First-principles data

r2SCAN+U run on wolframite-type MgWO₄ finished: cell volume V = 131.2 Å³, number of formula units Z = 2, volume per atom = 10.93 Å³
Stillinger-Weber (force field) run on Cd₄ZnSe₂Te₃ (#160) finished: cell volume V (hexagonal axes, 30 atoms) = 904.9 Å³